We ran r2SCAN on TbBS3 (Pna21) (remark: without LO-TO splitting) and found that its highest zone-center phonon is 881 cm⁻¹.
When interstitial Fe in Dy2O3 (Ia-3) is calculated with r²SCAN with HSE06 band edges (remark: further charges may be stable), the unpaired electrons (charge +2) is 4, the unpaired electrons (charge +1) is 3, the unpaired electrons (charge 0) is 2 and the unpaired electrons (charge -1) is 1.
We ran r2SCAN on Ti₃VSe₆ (R3̄, rhombohedral) and found that its density is 5.38 g/cm³, its energy above competing phases is 3 meV/atom, its cohesive energy is 4.69 eV/atom and its states at Fermi level is 0.47 per eV per atom.
We ran r²SCAN+rVV10 on RbPbPSe₄ (P2₁/m, monoclinic) and found that its energy above hull is 0.0 meV/atom, its cohesive energy is 3.29 eV/atom, its density is 5.10 g/cm³ and its formation energy with spin-orbit coupling is -0.641 eV/atom.
We ran r2SCAN on Ba₅Pd₂In (I4/mcm, tetragonal) and found that its elastic constant (C11) is 32.2 GPa, its elastic constant (C12) is 23.4 GPa, its elastic constant (C13) is 15.5 GPa, its elastic constant (C33) is 35.8 GPa, its elastic constant (C44) is 12.7 GPa and its elastic constant (C66) is 10.4 GPa.
We ran r²SCAN+rVV10 on Mg₂V₂O₇ (001) covered by MnPd (101) (remark: this method failed a lab check: work of separation) and found that its work of separation is 1.05 J/m².
When amorphous As45Ge21Se34 is calculated with r²SCAN with HSE06's shift (remark: a learned potential made the glass), the refractive index at 1550 nm is 3.312.
When Ta₂W (I4/mmm, tetragonal) is calculated with r2SCAN, the permittivity at 633 nm (ε1) is 1.5 and the permittivity at 633 nm (ε2) is 19.